Simulation summary

| crystal | symmetry | method | heat capacity per unit mass at constant volume and 298 K [kJ/(kg K)] |
|---|---|---|---|
| orthorhombic Rb₃Al₂(PO₄)₃ | Cmc2₁, #36 | r2SCAN | 0.563 |